Computed values

monoclinic Sb₂Te₂O₇ in C2/m, #12, 121Sb Mössbauer spectroscopy by r2SCAN+rVV10 => Sb isomer shift δ (vs. InSb) -6.00 mm/s, Sb quadrupole interaction eQV_zz 17.58 mm/s, electric field gradient (EFG) Vzz at antimony nuclei -40.1 ×10²¹ V/m², Sb-site field-gradient asymmetry parameter 0.34
trigonal Ti₆Sb₂N in P3̄m1, #164, 121Sb Mössbauer spectroscopy by DFT (r2SCAN) => Sb isomer shift δ (vs. InSb) 2.87 mm/s, Sb quadrupole interaction eQV_zz -0.27 mm/s, electric field gradient (EFG) Vzz at antimony nuclei 0.61 ×10²¹ V/m², Sb-site field-gradient asymmetry parameter 0.00
Ca2Pt3Sb in R-3m, 121Sb Mössbauer spectrum by DFT (r2SCAN) => Sb isomer shift δ (vs. InSb) 2.20 mm/s, Sb quadrupole interaction eQV_zz -4.62 mm/s, electric field gradient (EFG) Vzz at antimony nuclei 10.5 ×10²¹ V/m², Sb-site field-gradient asymmetry parameter 0.00
monoclinic C₈H₂₄Cl₂S₂Sb₂Sn in P2₁/c, #14, 121Sb Mössbauer spectroscopy by r2SCAN+rVV10 => Sb isomer shift δ (vs. InSb) 3.07 mm/s, Sb quadrupole interaction eQV_zz -5.77 mm/s, electric field gradient (EFG) Vzz at antimony nuclei 13.2 ×10²¹ V/m², Sb-site field-gradient asymmetry parameter 0.22
CaGa2Sb2 in R-3m, 121Sb Mössbauer spectrum by r2SCAN+rVV10 => Sb isomer shift δ (vs. InSb) 1.07 mm/s, Sb quadrupole interaction eQV_zz 4.99 mm/s, electric field gradient (EFG) Vzz at antimony nuclei -11.4 ×10²¹ V/m², Sb-site field-gradient asymmetry parameter 0.00
tetragonal Y₄Sn₂Sb in I4̄2d, #122, 121Sb Mössbauer spectroscopy by DFT (r2SCAN) => Sb isomer shift δ (vs. InSb) 1.47 mm/s, Sb quadrupole interaction eQV_zz -4.18 mm/s, electric field gradient (EFG) Vzz at antimony nuclei 9.53 ×10²¹ V/m², Sb-site field-gradient asymmetry parameter 0.00